Simulation summary

trigonal Ta<sub>2</sub>NbC<sub>3</sub> (P-3m1); r²SCAN; average DOS within approximately ±0.2 eV of the Fermi level 0.312 states/eV per atom
orthorhombic MgCoSn<sub>2</sub> (Cmcm), on the lattice of MgIrSn2; PBEsol; average DOS within approximately ±0.2 eV of the Fermi level 0.449 states/eV per atom
tetragonal Fe<sub>6</sub>SiGe (P4/mmm), spins alternating (100) planes; r²SCAN; average DOS within approximately ±0.2 eV of the Fermi level 0.831 states/eV per atom; electron spin polarization in an energy window around E<sub>F</sub> 9.33 %; maximum spin magnetic moment on a single atom 2.707 μB
hexagonal Y<sub>4</sub>SnC<sub>2</sub>Bi (P-6m2); LDA; average DOS within approximately ±0.2 eV of the Fermi level 0.367 states/eV per atom
rhombohedral Cu<sub>3</sub>Si<sub>2</sub> (R-3m); optB88-vdW; average DOS within approximately ±0.2 eV of the Fermi level 0.269 states/eV per atom
(110) monoclinic Mg<sub>4</sub>In<sub>3</sub>Ga<sub>2</sub> surface (C2/m), 8.0 Å film; PBEsol (remark: doubtful: the cells may differ in a second way, such as a distortion that only some of them made, so their differences needn't come from the stated change); average DOS within approximately ±0.2 eV of the Fermi level 0.409 states/eV per atom
trigonal Hf<sub>3</sub>SSe<sub>4</sub>Te (P3m1); r2SCAN+D3(BJ); average DOS within approximately ±0.2 eV of the Fermi level 0.149 states/eV per atom
Ni<sub>2</sub>AsSe<sub>2</sub>, freestanding sheet, two layers, turned 180°, Se over As; rev-vdW-DF2; average DOS within approximately ±0.2 eV of the Fermi level 0.577 states/eV per atom
cubic IrCo<sub>7</sub> (Fm-3m); r²SCAN; average DOS within approximately ±0.2 eV of the Fermi level 0.720 states/eV per atom; electron spin polarization in an energy window around E<sub>F</sub> -54.63 %; maximum spin magnetic moment on a single atom 1.996 μB
cubic Ba<sub>2</sub>IrO<sub>6</sub> (Fm-3m), +4.5% biaxial strain in the (110) plane, other dimensions held; r²SCAN; average DOS within approximately ±0.2 eV of the Fermi level 0.729 states/eV per atom; elastic strain energy 24.24 meV per atom; mean in-plane stress σ<sub>∥</sub> (positive = tensile) 5.030 GPa
A15 V<sub>3</sub>Al, +1.5% biaxial strain in the (001) plane, other dimensions held; WC; average DOS within approximately ±0.2 eV of the Fermi level 1.936 states/eV per atom
cubic Mn<sub>7</sub>Pd (Im-3m); LAK; average DOS within approximately ±0.2 eV of the Fermi level 0.531 states/eV per atom; electron spin polarization in an energy window around E<sub>F</sub> -43.60 %; maximum spin magnetic moment on a single atom 4.009 μB